Formula & Space group & Theory & Result \\
\hline
Ca$_{2}$NiRhSn$_{4}$ & No. 38 & r2SCAN & convex hull distance ΔE$_{hull}$ 3 meV per atom; atomisation energy per atom 4.00 eV atom⁻¹; Fermi-level density of states 0.38 per eV per atom; unrenormalised electronic heat capacity coefficient 7.12 mJ/(mol K²); mass density 6.78 g/cm^3; energy of formation including the spin-orbit interaction -0.586 eV atom⁻¹ \\
Ba$_{2}$AgZn$_{2}$ & No. 12 & r2SCAN & convex hull distance ΔE$_{hull}$ 35 meV per atom; atomisation energy per atom 2.19 eV atom⁻¹; Fermi-level density of states 0.80 per eV per atom; unrenormalised electronic heat capacity coefficient 9.40 mJ/(mol K²); mass density 5.39 g/cm^3 \\
LaIrSb & No. 62 & r2SCAN & convex hull distance ΔE$_{hull}$ 42 meV per atom; atomisation energy per atom 5.52 eV atom⁻¹; Fermi-level density of states 0.57 per eV per atom; unrenormalised electronic heat capacity coefficient 4.02 mJ/(mol K²); mass density 10.73 g/cm^3; energy of formation including the spin-orbit interaction -0.978 eV atom⁻¹ \\
Ca$_{2}$FeSi$_{2}$ & No. 12 & r2SCAN & convex hull distance ΔE$_{hull}$ 94 meV per atom; atomisation energy per atom 4.03 eV atom⁻¹; Fermi-level density of states 0.24 per eV per atom; unrenormalised electronic heat capacity coefficient 2.80 mJ/(mol K²); mass density 3.09 g/cm^3 \\
Pd$_{7}$As & No. 225 & r2SCAN & convex hull distance ΔE$_{hull}$ 90 meV per atom; atomisation energy per atom 4.06 eV atom⁻¹; Fermi-level density of states 1.27 per eV per atom; unrenormalised electronic heat capacity coefficient 23.92 mJ/(mol K²); mass density 11.37 g/cm^3 \\
ordered Ta$_{0.5}$Nb$_{0.5}$Mo & No. 216 & r2SCAN & convex hull distance ΔE$_{hull}$ 79 meV per atom; atomisation energy per atom 6.50 eV atom⁻¹; Fermi-level density of states 0.64 per eV per atom; unrenormalised electronic heat capacity coefficient 3.02 mJ/(mol K²); mass density 11.62 g/cm^3; energy of formation including the spin-orbit interaction -0.089 eV atom⁻¹ \\
Zr$_{2}$MnZn$_{6}$ & No. 164 & r2SCAN & convex hull distance ΔE$_{hull}$ 50 meV per atom; atomisation energy per atom 2.85 eV atom⁻¹; Fermi-level density of states 0.52 per eV per atom; unrenormalised electronic heat capacity coefficient 10.98 mJ/(mol K²); mass density 7.25 g/cm^3 \\
Ni$_{2}$Zn & No. 12 & r2SCAN & convex hull distance ΔE$_{hull}$ 24 meV per atom; atomisation energy per atom 3.74 eV atom⁻¹; Fermi-level density of states 0.59 per eV per atom; unrenormalised electronic heat capacity coefficient 4.20 mJ/(mol K²); mass density 9.04 g/cm^3 \\
Ba$_{5}$Ca$_{4}$ & No. 139 & r2SCAN & convex hull distance ΔE$_{hull}$ 26 meV per atom; atomisation energy per atom 2.03 eV atom⁻¹; Fermi-level density of states 0.92 per eV per atom; unrenormalised electronic heat capacity coefficient 19.53 mJ/(mol K²); mass density 2.83 g/cm^3 \\
HfNiRh4Zn2 & P4/mmm & r2SCAN & convex hull distance ΔE$_{hull}$ 46 meV per atom; atomisation energy per atom 5.02 eV atom⁻¹; Fermi-level density of states 0.18 per eV per atom; unrenormalised electronic heat capacity coefficient 3.44 mJ/(mol K²); mass density 11.57 g/cm^3; energy of formation including the spin-orbit interaction -0.559 eV atom⁻¹ \\
Y$_{3}$RuRh$_{2}$ & No. 123 & r2SCAN & convex hull distance ΔE$_{hull}$ 0.0 meV per atom; atomisation energy per atom 5.63 eV atom⁻¹; Fermi-level density of states 0.38 per eV per atom; unrenormalised electronic heat capacity coefficient 5.34 mJ/(mol K²); mass density 8.03 g/cm^3 \\
BaCu3Zn2 & P6/mmm & r2SCAN & convex hull distance ΔE$_{hull}$ 80 meV per atom; atomisation energy per atom 2.83 eV atom⁻¹; Fermi-level density of states 0.43 per eV per atom; unrenormalised electronic heat capacity coefficient 6.12 mJ/(mol K²); mass density 7.12 g/cm^3 \\
CaGaGe & Imm2 & r2SCAN & convex hull distance ΔE$_{hull}$ 43 meV per atom; atomisation energy per atom 3.51 eV atom⁻¹; Fermi-level density of states 0.25 per eV per atom; unrenormalised electronic heat capacity coefficient 1.77 mJ/(mol K²); mass density 4.55 g/cm^3 \\
NiPt2O6 & P-31m & r²SCAN+U & convex hull distance ΔE$_{hull}$ 77 meV per atom; Fermi-level density of states 0.32 per eV per atom; unrenormalised electronic heat capacity coefficient 6.84 mJ/(mol K²); mass density 9.40 g/cm^3; energy of formation including the spin-orbit interaction -0.707 eV atom⁻¹ \\
NiCu$_{3}$Al$_{6}$ & No. 156 & r2SCAN & convex hull distance ΔE$_{hull}$ 12 meV per atom; atomisation energy per atom 4.12 eV atom⁻¹; Fermi-level density of states 0.26 per eV per atom; unrenormalised electronic heat capacity coefficient 6.0 mJ/(mol K²); mass density 4.79 g/cm^3 \\
Ca$_{3}$Y & No. 187 & r2SCAN & convex hull distance ΔE$_{hull}$ 53 meV per atom; atomisation energy per atom 2.54 eV atom⁻¹; Fermi-level density of states 0.52 per eV per atom; unrenormalised electronic heat capacity coefficient 4.88 mJ/(mol K²); mass density 2.18 g/cm^3 \\